DFT results

1. La₂NBr₂F (space group Ibam), V_La: HSE06 (remark: further charges may be stable) (+2/+3) charge transition level above the VBM 1.20 eV, (+2/+3) charge transition level below the CBM 2.56 eV, (+1/+2) charge transition level above the VBM 2.00 eV, (+1/+2) charge transition level below the CBM 1.77 eV, (-3/+1) charge transition level above the VBM 2.04 eV, (-3/+1) charge transition level below the CBM 1.73 eV
2. SrZn₂(AsO₄)₂ (space group P2₁/c), Zn_Sr: r2SCAN with HSE06 band edges (0/+1) charge transition level above the VBM 1.30 eV, (0/+1) charge transition level below the CBM 3.78 eV
3. Zn₃BeTe₄ (space group P-43m), Li_Be: DD-RSH-CAM (-1/0) charge transition level above the VBM 0.10 eV, (-1/0) charge transition level below the CBM 3.06 eV
4. AgCuCdGeSe₄ (space group I-4), Cd_Ag: HSE06 (0/+1) charge transition level above the VBM 0.81 eV, (0/+1) charge transition level below the CBM 0.00 eV